With MS0, we obtain for VSn2S3Te2Se (space group Cm) (on the lattice of TaSn2S3Te2Se) a net moment of 0.13 μB/atom.

With r2SCAN, we obtain for La8Co3Zn2 (space group P2/m) a net moment of 0.00 μB/atom.

With LDA, we obtain for the Hf-Mn-Zn compound HfMn2Zn3 (space group P4/mmm, tetragonal) (remark: not the ground state) a net moment of 0.93 μB/atom.

With r2SCAN+rVV10, we obtain for CuIn2AsS2 (space group I-4m2, tetragonal) a net moment of 0.00 μB/atom.

Calculations on the Tc-Ni compound Tc9Ni (space group Amm2, orthorhombic) with r2SCAN yield a net moment of 0.00 μB/atom.

Calculations on siderite (FeCO3) (space group R-3c) with BEEF-vdW (remark: in its own antiferromagnetic order) yield a net moment of 0.00 μB/atom.

With r2SCAN, we obtain for the Fe-Co-Ga compound FeCo14Ga (space group Cmmm, orthorhombic) a net moment of 1.82 μB/atom.

With HSE06, we obtain for dolomite-type SrSn(BO3)2 a net moment of 0.00 μB/atom.